DFT results

Task: estimate the r2SCAN result for MgZrAuZn (space group F4̄3m).
Answer: electronic density of states N(E_F) with SO coupling 0.37 per eV per atom

Q: What does r²SCAN+U give for Ba₃NiSn₂O₉ (space group P3̄m1)?
A: The electronic density of states N(E_F) with SO coupling is 0.34 per eV per atom.

Task: estimate the r2SCAN result for Ba₂Pd₆AuP (space group C2/m).
Answer: electronic density of states N(E_F) with SO coupling 0.29 per eV per atom

Q: What does r2SCAN give for Co₂TiSn (space group P6₃/mmc)?
A: The electronic density of states N(E_F) with SO coupling is 0.20 per eV per atom.

Q: What does r2SCAN give for RuTaO4 (space group I41md)?
A: The electronic density of states N(E_F) with SO coupling is 0.09 per eV per atom and the cohesive energy including spin-orbit coupling is 6.38 eV atom⁻¹.

Task: estimate the r2SCAN result for MnCoRuSn (space group F4̄3m).
Answer: electronic density of states N(E_F) with SO coupling 0.31 per eV per atom

Q: What does r2SCAN give for Ni₁₃Pt₂ (space group P1̄)?
A: The electronic density of states N(E_F) with SO coupling is 0.96 per eV per atom and the cohesive energy including spin-orbit coupling is 4.60 eV atom⁻¹.

Q: What does r2SCAN give for BiSc₆O₁₂ (space group R3̄)?
A: The electronic density of states N(E_F) with SO coupling is 0.39 per eV per atom.

Q: What does r2SCAN give for Au₁₂Zn₅Al₂ (space group C2/m)?
A: The electronic density of states N(E_F) with SO coupling is 0.25 per eV per atom.

Q: What does r2SCAN give for Pd₁₅PtSn₄ (space group P4/mmm)?
A: The electronic density of states N(E_F) with SO coupling is 0.42 per eV per atom.

Task: estimate the r2SCAN result for Ta₈Pt (space group Fmmm).
Answer: electronic density of states N(E_F) with SO coupling 0.84 per eV per atom and cohesive energy including spin-orbit coupling 7.43 eV atom⁻¹

Task: estimate the r2SCAN result for BaSrPt4Sn2 (space group P-6m2).
Answer: electronic density of states N(E_F) with SO coupling 0.45 per eV per atom